[HSE06] GaAlP2 (space group R3m), interstitial Al (remark: further charges may be stable): (0/+) CTL above the VBM = 2.21 eV, (0/+) CTL below the CBM = 0.05 eV
[r²SCAN] MgO (space group Fm-3m), (B_Mg–V_O) defect complex (remark: B_Mg–v_O can rearrange into a lower defect): (2+/3+) CTL above the VBM = 1.92 eV, (+/2+) CTL above the VBM = 2.96 eV, (0/+) CTL above the VBM = 4.42 eV, (-/0) CTL above the VBM = 4.88 eV
[DD-RSH-CAM] RuYNaH6 (space group F-43m), Y_Ru (remark: further charges may be stable): (0/+) CTL above the VBM = 3.90 eV, (0/+) CTL below the CBM = 1.17 eV
[DD-RSH-CAM] NaCl-type BaSe, O_Se (remark: further charges may be stable): (0/2+) CTL above the VBM = 0.90 eV, (0/2+) CTL below the CBM = 2.53 eV
[PBE0] bixbyite Y2O3, (V_Y–H_i) defect complex: (4-/2-) CTL above the VBM = 5.31 eV
[HSE06] Y2C3O9 (space group I213), Co_Y (remark: further charges may be stable): (2-/-) CTL above the VBM = 6.76 eV, (2-/-) CTL below the CBM = 0.97 eV
[HSE06] Ta6Sr3Si4O26 (space group P-62m), F_O, Wyckoff position 3f (0.78, 0, 0) (remark: further charges may be stable): (0/+) CTL above the VBM = 4.71 eV, (0/+) CTL below the CBM = 0.00 eV
[r²SCAN with HSE06 band edges] theta-Al2O3, F_O, on the 4i (0.16, 0, 0.61) site (remark: further charges may be stable): (-/+) CTL above the VBM = 6.13 eV, (-/+) CTL below the CBM = 0.43 eV